According to PBE, TiTaGe₂ (space group P4/mmm) has a unit cell volume of 65.99 Å³, a number of atoms in the cell of 4 and a volume per atom of 16.50 Å³. At the r²SCANh level, KAg₂SbS₃ (space group P-1) shows a unit cell volume of 703.6 Å³ and a number of formula units Z of 4. At the r2SCAN level, NaGdMo2O8 (space group I-4) shows a unit cell volume of 308.9 Å³, a number of formula units Z of 2 and a volume per atom of 12.87 Å³. According to PBEsol, Pt₂HfGe₂ (space group I4/mmm) has a unit cell volume of 170.3 Å³ and a number of atoms in the cell of 10.